Computed values

Calculations on Si2ON2 [Cmc21] with G₀W₀@r2SCAN yield a calculated lowest direct G₀W₀ quasiparticle gap including SOC of 7.63 eV and a calculated energy difference between the lowest direct and fundamental quasiparticle gaps (G₀W₀ including spin–orbit coupling) of 0.00 eV.
Calculations on CaPbF4 [#123] with G₀W₀@r2SCAN (with r2SCAN's spin-orbit coupling added) yield a calculated lowest direct G₀W₀ quasiparticle gap including SOC of 7.43 eV and a calculated energy difference between the lowest direct and fundamental quasiparticle gaps (G₀W₀ including spin–orbit coupling) of 0.52 eV.